crystal  symmetry  theory  result
hexagonal Y<sub>3</sub>Zr<sub>3</sub>NiTe<sub>2</sub>  P-62m  r2SCAN  n(Y 4d) per atom summed over filled states 2.3; occupied Y 4d band center relative to the Fermi level -1.90 eV; n(Zr 4d) per atom summed over filled states 3.1; occupied Zr 4d band center relative to the Fermi level -1.39 eV; n(Ni 3d) per atom summed over filled states 8.7; occupied Ni 3d band center relative to the Fermi level -2.42 eV
LaNiAlN  P4/nmm  r2SCAN  n(La 5d) per atom summed over filled states 1.6; occupied La 5d band center relative to the Fermi level -2.94 eV; n(La 4f) per atom summed over filled states 0.2; occupied La 4f band center relative to the Fermi level -2.39 eV; n(Ni 3d) per atom summed over filled states 8.9; occupied Ni 3d band center relative to the Fermi level -1.91 eV
LiPbLaSe3  P21/m  r2SCAN+rVV10  n(Se 4p) per atom summed over filled states 4.8; mean energy of the filled selenium 4p states measured from the valence band edge -1.92 eV
orthorhombic CsMn<sub>2</sub>V<sub>2</sub>O<sub>7</sub>Cl  Pma2  r2SCAN+U  n(O 2p) per atom summed over filled states 4.9; mean energy of the filled oxygen 2p states measured from the valence band edge -3.66 eV; n(Cl 3p) per atom summed over filled states 5.7; mean energy of the filled chlorine 3p states measured from the valence band edge -2.82 eV
orthorhombic ZrTaCo  Fddd  r2SCAN  n(Zr 4d) per atom summed over filled states 3.2; occupied Zr 4d band center relative to the Fermi level -2.03 eV; n(Ta 5d) per atom summed over filled states 4.0; occupied Ta 5d band center relative to the Fermi level -1.96 eV; n(Co 3d) per atom summed over filled states 7.9; occupied Co 3d band center relative to the Fermi level -2.03 eV
C10H6Cl6CuN2  C2/c  r2SCAN+rVV10  n(Cu 3d) per atom summed over filled states 9.3; mean energy of the filled copper 3d states measured from the valence band edge -2.13 eV; n(C 2p) per atom summed over filled states 2.7; mean energy of the filled carbon 2p states measured from the valence band edge -5.55 eV; n(N 2p) per atom summed over filled states 3.5; mean energy of the filled nitrogen 2p states measured from the valence band edge -5.38 eV
PrRh2B2C  I4/mmm, #139  r2SCAN  n(C 2p) per atom summed over filled states 3.3; occupied C 2p band center relative to the Fermi level -4.07 eV
Li6Fe5O12  C2  r2SCAN+U  n(Fe 3d) per atom summed over filled states 5.6; mean energy of the filled iron 3d states measured from the valence band edge -5.90 eV; n(O 2p) per atom summed over filled states 5.1; mean energy of the filled oxygen 2p states measured from the valence band edge -2.90 eV
hexagonal Y<sub>2</sub>ScGa<sub>6</sub>  P6/mmm  r2SCAN  n(Y 4d) per atom summed over filled states 2.0; occupied Y 4d band center relative to the Fermi level -2.15 eV; n(Sc 3d) per atom summed over filled states 1.7; occupied Sc 3d band center relative to the Fermi level -1.40 eV; n(Ga 4s) per atom summed over filled states 0.9; occupied Ga 4s band center relative to the Fermi level -7.36 eV
monoclinic La<sub>3</sub>PdSn<sub>3</sub>  C2/m  r2SCAN  n(La 5d) per atom summed over filled states 2.1; occupied La 5d band center relative to the Fermi level -1.87 eV; n(La 4f) per atom summed over filled states 0.1; occupied La 4f band center relative to the Fermi level -1.47 eV; n(Pd 4d) per atom summed over filled states 9.3; occupied Pd 4d band center relative to the Fermi level -3.00 eV
Y2InSe  Cmcm  r2SCAN+rVV10  n(Y 4d) per atom summed over filled states 2.1; occupied Y 4d band center relative to the Fermi level -2.50 eV; n(In 5s) per atom summed over filled states 1.1; occupied In 5s band center relative to the Fermi level -5.78 eV; n(In 5p) per atom summed over filled states 2.4; occupied In 5p band center relative to the Fermi level -1.96 eV
orthorhombic C<sub>5</sub>H<sub>6</sub>OS  P2<sub>1</sub>2<sub>1</sub>2<sub>1</sub>  r2SCAN+rVV10  n(S 3p) per atom summed over filled states 3.7; mean energy of the filled sulfur 3p states measured from the valence band edge -3.49 eV
rhombohedral Tl<sub>3</sub>PaPu<sub>3</sub>S<sub>8</sub>  R-3m  r2SCAN+rVV10  n(Tl 6s) per atom summed over filled states 1.9; mean energy of the filled thallium 6s states measured from the valence band edge -5.37 eV; n(Tl 6p) per atom summed over filled states 0.8; n(Pa 6d) per atom summed over filled states 2.4; n(Pa 5f) per atom summed over filled states 1.7; mean energy of the filled protactinium 5f states measured from the valence band edge -1.54 eV
tetragonal Li<sub>3</sub>NiOF<sub>3</sub>  P4/mmm  r2SCAN+U  n(Ni 3d) per atom summed over filled states 8.2; mean energy of the filled nickel 3d states measured from the valence band edge -2.95 eV; n(O 2p) per atom summed over filled states 5.3; mean energy of the filled oxygen 2p states measured from the valence band edge -2.81 eV; n(F 2p) per atom summed over filled states 5.8; mean energy of the filled fluorine 2p states measured from the valence band edge -5.10 eV
NiPd2Sn6  P21/c  r2SCAN  n(Sn 5p) per atom summed over filled states 2.5; occupied Sn 5p band center relative to the Fermi level -3.51 eV
Sr2Ag2RuO6  C2/m  r2SCAN  n(Ag 4d) per atom summed over filled states 9.7; occupied Ag 4d band center relative to the Fermi level -2.85 eV; n(Ru 4d) per atom summed over filled states 5.4; occupied Ru 4d band center relative to the Fermi level -4.74 eV; n(O 2p) per atom summed over filled states 5.0; occupied O 2p band center relative to the Fermi level -2.87 eV
monoclinic InPa<sub>2</sub>Se<sub>6</sub>  C2/m  r2SCAN+rVV10  n(Se 4p) per atom summed over filled states 4.3; occupied Se 4p band center relative to the Fermi level -3.08 eV
tetragonal Rh<sub>3</sub>Ir<sub>2</sub>Pd  P4/mmm  r2SCAN  n(Rh 4d) per atom summed over filled states 8.1; occupied Rh 4d band center relative to the Fermi level -3.15 eV; n(Ir 5d) per atom summed over filled states 7.8; occupied Ir 5d band center relative to the Fermi level -3.87 eV; n(Pd 4d) per atom summed over filled states 9.2; occupied Pd 4d band center relative to the Fermi level -3.10 eV
tetragonal Ti<sub>5</sub>ZnAl<sub>2</sub>  I4/mmm  r2SCAN  n(Ti 3d) per atom summed over filled states 3.0; occupied Ti 3d band center relative to the Fermi level -1.27 eV; n(Zn 3d) per atom summed over filled states 9.9; occupied Zn 3d band center relative to the Fermi level -7.00 eV; n(Al 3p) per atom summed over filled states 2.5; occupied Al 3p band center relative to the Fermi level -3.06 eV
cubic Fr<sub>2</sub>NaInBr<sub>6</sub>  Fm-3m  r2SCAN+rVV10  n(In 5s) per atom summed over filled states 0.9; mean energy of the filled indium 5s states measured from the valence band edge -5.69 eV; n(In 5p) per atom summed over filled states 1.5; n(Br 4p) per atom summed over filled states 5.6; mean energy of the filled bromine 4p states measured from the valence band edge -1.09 eV
orthorhombic Ca<sub>3</sub>Ni<sub>2</sub>Sn<sub>7</sub>  Cmmm  r2SCAN  n(Ni 3d) per atom summed over filled states 9.0; occupied Ni 3d band center relative to the Fermi level -2.05 eV; n(Sn 5s) per atom summed over filled states 1.6; occupied Sn 5s band center relative to the Fermi level -7.35 eV; n(Sn 5p) per atom summed over filled states 3.0; occupied Sn 5p band center relative to the Fermi level -2.87 eV
Y2Co7  R-3m  r2SCAN  n(Y 4d) per atom summed over filled states 2.4; occupied Y 4d band center relative to the Fermi level -2.60 eV; n(Co 3d) per atom summed over filled states 7.8; occupied Co 3d band center relative to the Fermi level -2.67 eV
CuFeBr3Cl  P1  r2SCAN+U+rVV10  n(Cu 3d) per atom summed over filled states 9.7; mean energy of the filled copper 3d states measured from the valence band edge -0.79 eV; n(Fe 3d) per atom summed over filled states 6.0; mean energy of the filled iron 3d states measured from the valence band edge -6.19 eV; n(Br 4p) per atom summed over filled states 5.5; mean energy of the filled bromine 4p states measured from the valence band edge -2.87 eV
La2Sb  I4/mmm  r2SCAN+rVV10  n(Sb 5p) per atom summed over filled states 3.6; occupied Sb 5p band center relative to the Fermi level -2.60 eV
tetragonal Mn<sub>4</sub>Co<sub>3</sub>Ni  P4/mmm  r2SCAN  n(Mn 3d) per atom summed over filled states 5.7; occupied Mn 3d band center relative to the Fermi level -2.18 eV; n(Co 3d) per atom summed over filled states 7.9; occupied Co 3d band center relative to the Fermi level -1.80 eV; n(Ni 3d) per atom summed over filled states 8.8; occupied Ni 3d band center relative to the Fermi level -2.53 eV
Sr3W2O9  R-3c  r2SCAN  n(W 5d) per atom summed over filled states 3.1; mean energy of the filled tungsten 5d states measured from the valence band edge -4.27 eV; n(O 2p) per atom summed over filled states 5.0; mean energy of the filled oxygen 2p states measured from the valence band edge -2.28 eV
hexagonal SrRh<sub>6</sub>Bi<sub>4</sub>  P-6m2  r2SCAN  n(Rh 4d) per atom summed over filled states 8.5; occupied Rh 4d band center relative to the Fermi level -2.28 eV; n(Bi 6s) per atom summed over filled states 1.7; occupied Bi 6s band center relative to the Fermi level -11.86 eV; n(Bi 6p) per atom summed over filled states 3.2; occupied Bi 6p band center relative to the Fermi level -4.03 eV
monoclinic C<sub>10</sub>H<sub>10</sub>Br<sub>2</sub>O<sub>2</sub>  Cc  r2SCAN+rVV10  n(Br 4p) per atom summed over filled states 5.0; mean energy of the filled bromine 4p states measured from the valence band edge -2.04 eV
monoclinic CsLiSnCl<sub>4</sub>  P2<sub>1</sub>/m  r2SCAN+rVV10  n(Cs 5p) per atom summed over filled states 6.0; mean energy of the filled cesium 5p states measured from the valence band edge -6.59 eV; n(Sn 5s) per atom summed over filled states 1.9; mean energy of the filled tin 5s states measured from the valence band edge -4.43 eV; n(Sn 5p) per atom summed over filled states 1.4; n(Cl 3p) per atom summed over filled states 5.6
monoclinic Li<sub>4</sub>FeTeO<sub>6</sub>  C2  r2SCAN+U  n(Fe 3d) per atom summed over filled states 6.2; mean energy of the filled iron 3d states measured from the valence band edge -3.40 eV; n(Te 5s) per atom summed over filled states 0.7; mean energy of the filled tellurium 5s states measured from the valence band edge -10.85 eV; n(Te 5p) per atom summed over filled states 1.3; mean energy of the filled tellurium 5p states measured from the valence band edge -7.10 eV
La4CoPd3  Pmm2  r2SCAN  n(Pd 4d) per atom summed over filled states 9.2; occupied Pd 4d band center relative to the Fermi level -3.39 eV
hexagonal BaGaGe  P-6m2  r2SCAN  n(Ba 5p) per atom summed over filled states 6.0; occupied Ba 5p band center relative to the Fermi level -13.86 eV; n(Ga 4s) per atom summed over filled states 1.2; occupied Ga 4s band center relative to the Fermi level -7.08 eV; n(Ga 4p) per atom summed over filled states 2.6; occupied Ga 4p band center relative to the Fermi level -3.14 eV